Computed values

r2SCAN gives ScTi3Co6Ni2 intermetallic (R3m) (remark: doubtful) an electronic density of states near the Fermi level (within about 0.4 eV) of 0.892 states/eV per atom, a spin polarisation near the Fermi level of -26.64 % and a largest single-site spin moment (m_max) of 1.613 μB. LDA gives alpha-Fe (spins 120° spiral) an electronic density of states near the Fermi level (within about 0.4 eV) of 1.455 states/eV per atom, a largest single-site spin moment (m_max) of 1.715 μB and a total energy with respect to the ferromagnetically initialised state of 101.2 meV per Fe atom. When Fe (bcc, Im-3m) is measured, the ordered moment is 2.22 μB (for Fe, polarised neutron diffraction). MS-B86bl gives Zr4GaC3 (zirconium gallium carbide) (P63/mmc) an electronic density of states near the Fermi level (within about 0.4 eV) of 0.226 states/eV per atom. HSE06 gives a neutral zirconium antisite on the gold site (ZrAu) in Zr2AuAg intermetallic (P4mm) (32-atom cell) an electronic density of states near the Fermi level (within about 0.4 eV) of 0.522 states/eV per atom. HSE06 gives oxygen substituting for nitrogen (ON) in NbO-type WN (1 in 12) an electronic density of states near the Fermi level (within about 0.4 eV) of 0.208 states/eV per atom. SG4 gives Hf6ZrTiN2 (hafnium zirconium titanium nitride) (I4/mmm) an electronic density of states near the Fermi level (within about 0.4 eV) of 0.901 states/eV per atom. r²SCAN+D3(BJ) predicts that PtSnZrSe3Te3 (Cm) (+2.4% biaxial strain in the (100) plane, other dimensions held) has an electronic density of states near the Fermi level (within about 0.4 eV) of 0.185 states/eV per atom, an E_strained − E_unstrained of 12.30 meV/atom and a mean biaxial stress (tension positive) of 2.950 GPa. rev-vdW-DF2 predicts that Pt12GaSn3 intermetallic (P4/mmm) has an electronic density of states near the Fermi level (within about 0.4 eV) of 0.396 states/eV per atom.